Computed values

Q: What does r2SCAN+rVV10 give for BaPt2BiSb in P21/m, No. 11?
A: The worst-axis resistivity scaling figure of merit ρ0 × λ is 44.3 ×10⁻¹⁶ Ω m².

Q: What does DFT-r2SCAN give for Zr6MnSi2 in P-62m, No. 189?
A: The worst-axis resistivity scaling figure of merit ρ0 × λ is 30.6 ×10⁻¹⁶ Ω m² and the current spin polarization is 25 %.

Task: estimate the r2SCAN+rVV10 result for Sr2BiAs2 in P4/mbm, No. 127.
Answer: worst-axis resistivity scaling figure of merit ρ0 × λ 35.8 ×10⁻¹⁶ Ω m²

Q: What does DFT-r2SCAN give for Zr3CP in Cmcm, No. 63?
A: The worst-axis resistivity scaling figure of merit ρ0 × λ is 27.9 ×10⁻¹⁶ Ω m².

Task: estimate the DFT-r2SCAN result for MgIn3 in P4/mmm.
Answer: worst-axis resistivity scaling figure of merit ρ0 × λ 10.8 ×10⁻¹⁶ Ω m²

Q: What does DFT-r2SCAN give for Ba4Al3Ge in Pmm2?
A: The worst-axis resistivity scaling figure of merit ρ0 × λ is 199 ×10⁻¹⁶ Ω m².

Task: estimate the DFT-r2SCAN result for LaYPd in P21/c.
Answer: worst-axis resistivity scaling figure of merit ρ0 × λ 41.5 ×10⁻¹⁶ Ω m²

Q: What does DFT-r2SCAN give for YTaN2 in P63/mmc?
A: The worst-axis resistivity scaling figure of merit ρ0 × λ is 261 ×10⁻¹⁶ Ω m².

Q: What does DFT-r2SCAN give for Y6AgAl3 in P21/m, No. 11?
A: The worst-axis resistivity scaling figure of merit ρ0 × λ is 50.9 ×10⁻¹⁶ Ω m² and the current spin polarization is -8 %.

Q: What does r2SCAN+rVV10 give for BaCaPdAl in R3m, No. 160?
A: The worst-axis resistivity scaling figure of merit ρ0 × λ is 41.1 ×10⁻¹⁶ Ω m² and the current spin polarization is -13 %.

Q: What does DFT-r2SCAN give for Mg2CuAuSb2 in Pm, No. 6?
A: The worst-axis resistivity scaling figure of merit ρ0 × λ is 112 ×10⁻¹⁶ Ω m².

Q: What does DFT-r2SCAN give for La2Pt5Cu5 in Pmmm, No. 47?
A: The worst-axis resistivity scaling figure of merit ρ0 × λ is 21.0 ×10⁻¹⁶ Ω m².

Q: What does DFT-r2SCAN give for Sc4IrGa3 in Pmm2, No. 25?
A: The worst-axis resistivity scaling figure of merit ρ0 × λ is 69.3 ×10⁻¹⁶ Ω m².

Task: estimate the DFT-r2SCAN result for Ni4Pd2Pt in Cmmm, No. 65.
Answer: worst-axis resistivity scaling figure of merit ρ0 × λ 13.6 ×10⁻¹⁶ Ω m² and current spin polarization 36 %

Task: estimate the DFT-r2SCAN result for LaCdTl in P63/mmc, No. 194.
Answer: worst-axis resistivity scaling figure of merit ρ0 × λ 28.5 ×10⁻¹⁶ Ω m² and current spin polarization -20 %

Q: What does r2SCAN+rVV10 give for Ba2Cu2Ga in R-3m?
A: The worst-axis resistivity scaling figure of merit ρ0 × λ is 38.0 ×10⁻¹⁶ Ω m² and the current spin polarization is -1 %.